{"compound": "C6H8ClN3O5", "space_group": "P-1", "method": "r²SCAN+rVV10", "EFG tensor eigenvalue Vzz for Cl [×10²¹ V/m²]": -1.12, "electric field gradient asymmetry η at the chlorine nucleus": 0.45, "magnitude of CQ(Cl) [MHz]": 2.21, "position of the highest-frequency peak in the chlorine NQR spectrum [MHz]": 1.14}
{"compound": "Bi6Ti3WO18", "space_group": "P1", "method": "r²SCAN", "EFG tensor eigenvalue Vzz for W [×10²¹ V/m²]": 11.9, "electric field gradient asymmetry η at the tungsten nucleus": 0.54}
{"compound": "Ag2ScSn3Se6", "space_group": "C2/m", "method": "r²SCAN", "EFG tensor eigenvalue Vzz for Ag [×10²¹ V/m²]": -1.99, "electric field gradient asymmetry η at the silver nucleus": 0.88, "EFG tensor eigenvalue Vzz for Sc [×10²¹ V/m²]": 1.85, "electric field gradient asymmetry η at the scandium nucleus": 0.10, "magnitude of CQ(Sc) [MHz]": 9.86, "position of the highest-frequency peak in the scandium NQR spectrum [MHz]": 2.11}
{"compound": "HgSe2·2NH3", "space_group": "P-1", "method": "r²SCAN+rVV10", "EFG tensor eigenvalue Vzz for N [×10²¹ V/m²]": -7.21, "electric field gradient asymmetry η at the nitrogen nucleus": 0.09, "magnitude of CQ(N) [MHz]": 3.56, "position of the highest-frequency peak in the nitrogen NQR spectrum [MHz]": 2.76, "EFG tensor eigenvalue Vzz for Se [×10²¹ V/m²]": -51.3, "electric field gradient asymmetry η at the selenium nucleus": 0.93}
{"compound": "CoTiNbO6", "space_group": "P42nm", "method": "r²SCAN+U", "EFG tensor eigenvalue Vzz for Co [×10²¹ V/m²]": -2.78, "electric field gradient asymmetry η at the cobalt nucleus": 0.76, "magnitude of CQ(Co) [MHz]": 28.2, "position of the highest-frequency peak in the cobalt NQR spectrum [MHz]": 5.67, "EFG tensor eigenvalue Vzz for Ti [×10²¹ V/m²]": 1.89, "electric field gradient asymmetry η at the titanium nucleus": 0.93}
{"compound": "Bi3InO6", "space_group": "R-3", "method": "r²SCAN", "EFG tensor eigenvalue Vzz for Bi [×10²¹ V/m²]": 34.9, "electric field gradient asymmetry η at the bismuth nucleus": 1, "magnitude of CQ(Bi) [MHz]": 357, "position of the highest-frequency peak in the bismuth NQR spectrum [MHz]": 54.3}
{"compound": "Ce2I3Cl3", "space_group": "P-6", "method": "r²SCAN+U", "EFG tensor eigenvalue Vzz for I [×10²¹ V/m²]": 11.9, "electric field gradient asymmetry η at the iodine nucleus": 0.70, "magnitude of CQ(I) [MHz]": 198, "position of the highest-frequency peak in the iodine NQR spectrum [MHz]": 55.0, "EFG tensor eigenvalue Vzz for Cl [×10²¹ V/m²]": -6.31, "electric field gradient asymmetry η at the chlorine nucleus": 0.12}
{"compound": "CuMgSnS4", "space_group": "Imma", "method": "r²SCAN", "EFG tensor eigenvalue Vzz for Cu [×10²¹ V/m²]": 0.81, "electric field gradient asymmetry η at the copper nucleus": 0.93, "magnitude of CQ(Cu) [MHz]": 4.29, "position of the highest-frequency peak in the copper NQR spectrum [MHz]": 2.43, "EFG tensor eigenvalue Vzz for Mg [×10²¹ V/m²]": -0.25, "electric field gradient asymmetry η at the magnesium nucleus": 0.82}
{"compound": "Zr2PN", "space_group": "P63/mmc", "method": "r²SCAN", "EFG tensor eigenvalue Vzz for Zr [×10²¹ V/m²]": -1.10, "electric field gradient asymmetry η at the zirconium nucleus": 0.00, "magnitude of CQ(Zr) [MHz]": 4.67, "position of the highest-frequency peak in the zirconium NQR spectrum [MHz]": 1.40, "EFG tensor eigenvalue Vzz for P [×10²¹ V/m²]": -0.35, "electric field gradient asymmetry η at the phosphorus nucleus": 0.00}
{"compound": "LaFeAl5", "space_group": "P4/mmm", "method": "r²SCAN", "EFG tensor eigenvalue Vzz for La [×10²¹ V/m²]": 0.11, "electric field gradient asymmetry η at the lanthanum nucleus": 0.00, "magnitude of CQ(La) [MHz]": 0.537, "position of the highest-frequency peak in the lanthanum NQR spectrum [MHz]": 0.115, "EFG tensor eigenvalue Vzz for Fe [×10²¹ V/m²]": 0.94, "electric field gradient asymmetry η at the iron nucleus": 0.00}
{"compound": "ponomarevite (K4Cu4OCl10)", "method": "r²SCAN+U", "EFG tensor eigenvalue Vzz for O [×10²¹ V/m²]": 2.53, "electric field gradient asymmetry η at the oxygen nucleus": 0.33, "magnitude of CQ(O) [MHz]": 1.56, "position of the highest-frequency peak in the oxygen NQR spectrum [MHz]": 0.460}
{"compound": "C14H9ClN2", "space_group": "P21", "method": "r²SCAN+rVV10", "EFG tensor eigenvalue Vzz for Cl [×10²¹ V/m²]": 35.2, "electric field gradient asymmetry η at the chlorine nucleus": 0.12, "magnitude of CQ(Cl) [MHz]": 69.4, "position of the highest-frequency peak in the chlorine NQR spectrum [MHz]": 34.8}